formula	space group	method	maximum phonon energy ħω_max (r²SCAN) [cm⁻¹]	lowest wavenumber of the cell-doubling phonons calculated with r2SCAN (negative if imaginary) [cm⁻¹]	upper-to-lower edge frequency ratio of the lowest phonon band gap (r2SCAN, 1 if no gap)	harmonic ρc_v(298 K) from r2SCAN [MJ/(m³·K)]
Mn₃N	P6₃22, hexagonal	r2SCAN, harmonic	567	91	1.06	3.02